{"compound": "K2NpSe3", "space_group": "C2/m", "method": "r2SCAN+rVV10", "formation energy relative to the convex hull [meV/atom]": 0.0, "cohesive energy of the solid [eV atom⁻¹]": 4.11, "theoretical density [g/cm3]": 5.03, "ΔHf (incl. SOC) [eV atom⁻¹]": -1.629}
{"compound": "YbB₂H₈", "space_group": "Fddd, orthorhombic", "method": "r2SCAN", "formation energy relative to the convex hull [meV/atom]": 0.0, "cohesive energy of the solid [eV atom⁻¹]": 3.39, "theoretical density [g/cm3]": 3.37, "ΔHf (incl. SOC) [eV atom⁻¹]": -0.377}
{"compound": "NbCo₃Ba₄O₁₂", "space_group": "P1, triclinic", "method": "r2SCAN+U", "formation energy relative to the convex hull [meV/atom]": 0.0, "theoretical density [g/cm3]": 6.51}
{"compound": "C₂₂H₃₂CoN₂O₁₀", "space_group": "P1, triclinic", "method": "r2SCAN+rVV10", "formation energy relative to the convex hull [meV/atom]": 148, "cohesive energy of the solid [eV atom⁻¹]": 4.69, "theoretical density [g/cm3]": 1.62}
{"compound": "Nd₄NaN₂I₇", "space_group": "Pna2₁, orthorhombic", "method": "r2SCAN+rVV10", "remark": "4f levels left out", "formation energy relative to the convex hull [meV/atom]": 0.0, "theoretical density [g/cm3]": 5.53, "ΔHf (incl. SOC) [eV atom⁻¹]": -1.699}
{"compound": "IrK₃Cl₆", "space_group": "P2₁/c, monoclinic", "experimental value": "IrK3Cl6 (phase not stated): formation enthalpy = -1565 kJ/mol", "method": "r2SCAN+rVV10", "formation energy relative to the convex hull [meV/atom]": 0.0, "cohesive energy of the solid [eV atom⁻¹]": 3.54, "theoretical density [g/cm3]": 3.37, "ΔHf (incl. SOC) [eV atom⁻¹]": -1.722}
{"compound": "Cd3Se2S", "space_group": "Cc", "method": "r2SCAN+rVV10", "formation energy relative to the convex hull [meV/atom]": 3, "cohesive energy of the solid [eV atom⁻¹]": 2.82, "theoretical density [g/cm3]": 5.36}
{"compound": "PuP₅", "space_group": "P2₁/m, monoclinic", "method": "r2SCAN", "formation energy relative to the convex hull [meV/atom]": 5, "cohesive energy of the solid [eV atom⁻¹]": 3.92, "theoretical density [g/cm3]": 5.67, "ΔHf (incl. SOC) [eV atom⁻¹]": -0.536}
{"compound": "UZnRbTe₃", "space_group": "P2₁/m, monoclinic", "method": "r2SCAN+rVV10", "formation energy relative to the convex hull [meV/atom]": 36, "cohesive energy of the solid [eV atom⁻¹]": 3.64, "theoretical density [g/cm3]": 5.85, "ΔHf (incl. SOC) [eV atom⁻¹]": -0.948}
{"compound": "CsTlY2Se4", "space_group": "P-6m2", "method": "r2SCAN+rVV10", "formation energy relative to the convex hull [meV/atom]": 1, "cohesive energy of the solid [eV atom⁻¹]": 4.65, "theoretical density [g/cm3]": 5.71, "ΔHf (incl. SOC) [eV atom⁻¹]": -1.806}
{"compound": "VNpSr₂O₆", "space_group": "P2₁/c, monoclinic", "method": "r2SCAN", "formation energy relative to the convex hull [meV/atom]": 56, "cohesive energy of the solid [eV atom⁻¹]": 6.15, "theoretical density [g/cm3]": 6.86, "ΔHf (incl. SOC) [eV atom⁻¹]": -3.197}
{"compound": "RhBa₂TeO₆", "space_group": "R3̄m, rhombohedral", "method": "r2SCAN", "formation energy relative to the convex hull [meV/atom]": 87, "cohesive energy of the solid [eV atom⁻¹]": 4.80, "theoretical density [g/cm3]": 6.73, "ΔHf (incl. SOC) [eV atom⁻¹]": -1.916}
{"compound": "InRb₃I₄", "space_group": "Cmmm, orthorhombic", "method": "r2SCAN+rVV10", "formation energy relative to the convex hull [meV/atom]": 24, "cohesive energy of the solid [eV atom⁻¹]": 2.76, "theoretical density [g/cm3]": 3.90, "ΔHf (incl. SOC) [eV atom⁻¹]": -1.374}
{"compound": "BaLa8Ir4", "space_group": "C2/m", "method": "r2SCAN", "formation energy relative to the convex hull [meV/atom]": 6, "cohesive energy of the solid [eV atom⁻¹]": 5.39, "theoretical density [g/cm3]": 7.15, "ΔHf (incl. SOC) [eV atom⁻¹]": -0.600}
{"compound": "UAc₂KO₆", "space_group": "Pnnm, orthorhombic", "method": "r2SCAN+U", "formation energy relative to the convex hull [meV/atom]": 54, "theoretical density [g/cm3]": 7.26}
{"compound": "CsS₃", "space_group": "P1̄, triclinic", "experimental value": "density = 3.076 g/cm³ (triclinic)", "method": "r2SCAN+rVV10", "formation energy relative to the convex hull [meV/atom]": 0.0, "cohesive energy of the solid [eV atom⁻¹]": 3.19, "theoretical density [g/cm3]": 3.15}